Computed values

Calculations on Ga5Sb3Te3 in Pmm2 with rMS-RPBEl yield a volume of the conventional unit cell (Z = 1) of 347.6 Å³.
Calculations on Cu$_{2}$ZnO$_{4}$ in I4$_{1}$/a, no. 88 with DFT (PBEsol) yield a volume of the conventional unit cell of 285.1 Å³, a number of atoms in the cell of 28 and a volume per atom of 10.18 Å³.
With DFT (PBEsol), we obtain for ScInO$_{3}$ in P2/m, no. 10 a volume of the conventional unit cell (Z = 2) of 198.3 Å³.
Calculations on Cs$_{2}$BeTi$_{3}$O$_{8}$ in P2$_{1}$, no. 4 with r2SCAN meta-GGA yield a volume of the conventional unit cell of 509.0 Å³ and a number of atoms in the cell of 28.
With r²SCAN+U, we obtain for LiBaTiF6 in C2/c a volume of the conventional unit cell (36 atoms) of 544.3 Å³ and a volume per atom of 15.12 Å³.
With DFT (PBEsol), we obtain for Ti4N3 in Cmmm a volume of the conventional unit cell (Z = 2) of 147.4 Å³ and a volume per atom of 10.53 Å³.
Calculations on MgAl$_{6}$GeP$_{8}$ in Pm, no. 6 with r2SCAN meta-GGA yield a volume of the conventional unit cell (Z = 1) of 334.7 Å³.
Calculations on CdAl$_{4}$P$_{4}$Se in Cm, no. 8 with r²SCAN+rVV10 yield a volume of the conventional unit cell of 433.6 Å³, a number of atoms in the cell of 20 and a volume per atom of 21.68 Å³.
With r²SCAN+rVV10, we obtain for V6O11 in P-1 a volume of the conventional unit cell of 335.9 Å³, a number of atoms in the cell of 34 and a volume per atom of 9.880 Å³.
With DFT-LDA, we obtain for Bi2InO4F in C2/m a volume of the conventional unit cell (Z = 2) of 219.0 Å³.
With DFT (PBEsol), we obtain for rock salt InN a volume of the conventional unit cell of 100.4 Å³, a number of formula units Z of 4 and a volume per atom of 12.55 Å³.
Calculations on CuAl4 in Ccce with DFT (PBEsol) yield a volume of the conventional unit cell of 331.0 Å³ and a number of atoms in the cell of 20.
With r2SCAN meta-GGA, we obtain for Rb2CoMnO4 in I-4 a volume of the conventional unit cell (Z = 2) of 255.7 Å³ and a volume per atom of 15.98 Å³.
With r2SCAN meta-GGA, we obtain for Ba$_{3}$MoOSe$_{4}$ in Pnma, no. 62 a volume of the conventional unit cell (36 atoms) of 1004 Å³.
Calculations on PbCd$_{6}$S$_{7}$ in R3m, no. 160 with DFT (PBEsol) yield a volume of the conventional unit cell (hexagonal axes) of 1091 Å³ and a number of atoms in the cell of 42.
With PBE+D3, we obtain for Ba$_{2}$BiInSe$_{5}$ in Cmc2$_{1}$, no. 36 a volume of the conventional unit cell of 1078 Å³, a number of atoms in the cell of 36 and a volume per atom of 29.94 Å³.
With PET-OMat-S (machine-learned potential), we obtain for Nd2CuO4 in I4/mmm a volume of the conventional unit cell of 194.6 Å³ and a number of formula units Z of 2.
With DFT (PBEsol), we obtain for CsScSeTe in R3m a volume of the conventional unit cell (hexagonal axes) of 373.3 Å³ and a number of formula units Z of 3.
With r2SCAN meta-GGA, we obtain for In$_{5}$PBi$_{2}$Sb$_{2}$ in R3m, no. 160 a volume of the conventional unit cell (hexagonal axes, 30 atoms) of 1035 Å³.
Calculations on monoclinic ZrO$_{2}$ with r2SCAN meta-GGA yield a volume of the conventional unit cell of 141.7 Å³ and a number of atoms in the cell of 12.
Calculations on BaCa$_{2}$CdSi$_{2}$O$_{8}$ in P$\bar{3}$m1, no. 164 with r2SCAN meta-GGA yield a volume of the conventional unit cell (14 atoms) of 190.5 Å³.
With PET-OMat-S (machine-learned potential), we obtain for Sc5S6 in C2/m a volume of the conventional unit cell (22 atoms) of 420.4 Å³.
Calculations on CsEuS$_{2}$ in R$\bar{3}$m, no. 166 with r2SCAN meta-GGA yield a volume of the conventional unit cell (hexagonal axes, Z = 3) of 371.5 Å³.
Calculations on Pb$_{2}$MgSn$_{2}$S$_{5}$ in R$\bar{3}$m, no. 166 with DFT-LDA yield a volume of the conventional unit cell (hexagonal axes, 30 atoms) of 693.8 Å³ and a volume per atom of 23.13 Å³.